{"formula": "Sr2Pd4Sn3", "sg": "Cmce", "xc": "DFT (r2SCAN)", "plasma frequency [eV]": 3.71, "rms Fermi velocity [×10⁵ m/s]": 5.05, "resistivity times mean free path [×10⁻¹⁶ Ω m²]": 19.6, "lowest plasma frequency [eV]": 3.62, "highest plasma frequency [eV]": 3.82, "resistivity times mean free path along best axis [×10⁻¹⁶ Ω m²]": 18.3}
{"formula": "GaPd2Ca", "sg": "R-3m", "xc": "DFT (r2SCAN)", "plasma frequency [eV]": 6.71, "rms Fermi velocity [×10⁵ m/s]": 9.02, "resistivity times mean free path [×10⁻¹⁶ Ω m²]": 10.1, "lowest plasma frequency [eV]": 4.78, "highest plasma frequency [eV]": 7.50, "resistivity times mean free path along best axis [×10⁻¹⁶ Ω m²]": 8.20}
{"formula": "IrRh2Ni", "sg": "Pmmm", "xc": "DFT (r2SCAN)", "plasma frequency [eV]": 5.56, "rms Fermi velocity [×10⁵ m/s]": 3.81, "resistivity times mean free path [×10⁻¹⁶ Ω m²]": 6.53, "lowest plasma frequency [eV]": 4.76, "highest plasma frequency [eV]": 6.55, "resistivity times mean free path along best axis [×10⁻¹⁶ Ω m²]": 4.76}
{"formula": "Al4AuCu15", "sg": "P4/mmm", "xc": "DFT (r2SCAN)", "plasma frequency [eV]": 7.50, "rms Fermi velocity [×10⁵ m/s]": 9.62, "resistivity times mean free path [×10⁻¹⁶ Ω m²]": 8.69, "lowest plasma frequency [eV]": 7.23, "highest plasma frequency [eV]": 7.63, "resistivity times mean free path along best axis [×10⁻¹⁶ Ω m²]": 8.35}
{"formula": "Ga2ZnSr4", "sg": "I4/mmm", "xc": "DFT (r2SCAN)", "plasma frequency [eV]": 2.41, "rms Fermi velocity [×10⁵ m/s]": 3.71, "resistivity times mean free path [×10⁻¹⁶ Ω m²]": 33.5, "lowest plasma frequency [eV]": 1.58, "highest plasma frequency [eV]": 2.73, "resistivity times mean free path along best axis [×10⁻¹⁶ Ω m²]": 26.8}
{"formula": "inverse Heusler GaRhMn2", "xc": "DFT (r2SCAN)", "plasma frequency [eV]": 5.06, "rms Fermi velocity [×10⁵ m/s]": 5.02, "resistivity times mean free path [×10⁻¹⁶ Ω m²]": 9.83, "spin polarisation of current [%]": -7}
{"formula": "K8Rh3O8", "sg": "C2/m", "xc": "DFT (r2SCAN)", "plasma frequency [eV]": 0.45, "rms Fermi velocity [×10⁵ m/s]": 0.48, "resistivity times mean free path [×10⁻¹⁶ Ω m²]": 123, "lowest plasma frequency [eV]": 0.07, "highest plasma frequency [eV]": 0.76, "resistivity times mean free path along best axis [×10⁻¹⁶ Ω m²]": 44.8}
{"formula": "V2TiAs3", "sg": "Pmc21", "xc": "DFT (r2SCAN)", "plasma frequency [eV]": 1.18, "rms Fermi velocity [×10⁵ m/s]": 1.75, "resistivity times mean free path [×10⁻¹⁶ Ω m²]": 69.8, "lowest plasma frequency [eV]": 0.44, "highest plasma frequency [eV]": 1.56, "resistivity times mean free path along best axis [×10⁻¹⁶ Ω m²]": 42.1}
{"formula": "TiNbZn2", "sg": "P4/mmm", "xc": "DFT (r2SCAN)", "plasma frequency [eV]": 4.14, "rms Fermi velocity [×10⁵ m/s]": 4.16, "resistivity times mean free path [×10⁻¹⁶ Ω m²]": 12.9, "lowest plasma frequency [eV]": 3.13, "highest plasma frequency [eV]": 4.57, "resistivity times mean free path along best axis [×10⁻¹⁶ Ω m²]": 10.8}
{"formula": "AlY3Si2", "sg": "Pnma", "xc": "DFT (r2SCAN)", "plasma frequency [eV]": 1.91, "rms Fermi velocity [×10⁵ m/s]": 2.75, "resistivity times mean free path [×10⁻¹⁶ Ω m²]": 39.2, "lowest plasma frequency [eV]": 1.36, "highest plasma frequency [eV]": 2.53, "resistivity times mean free path along best axis [×10⁻¹⁶ Ω m²]": 22.5}
{"formula": "InMnCrC", "sg": "P-3m1", "xc": "DFT (r2SCAN)", "plasma frequency [eV]": 3.10, "rms Fermi velocity [×10⁵ m/s]": 3.97, "resistivity times mean free path [×10⁻¹⁶ Ω m²]": 24.8, "lowest plasma frequency [eV]": 1.05, "highest plasma frequency [eV]": 3.72, "resistivity times mean free path along best axis [×10⁻¹⁶ Ω m²]": 17.1}
{"formula": "Zn2MgCa4", "sg": "R-3m", "xc": "DFT (r2SCAN)", "plasma frequency [eV]": 2.93, "rms Fermi velocity [×10⁵ m/s]": 3.90, "resistivity times mean free path [×10⁻¹⁶ Ω m²]": 25.2, "lowest plasma frequency [eV]": 2.78, "highest plasma frequency [eV]": 3.20, "resistivity times mean free path along best axis [×10⁻¹⁶ Ω m²]": 22.2}